orthorhombic CuInSeS (I212121) | BSE on r²SCAN | X-ray linear dichroism (XLD) at the sulfur K edge 0.09 Mb | BSE core-exciton binding energy of the first S K-edge peak -0.9 eV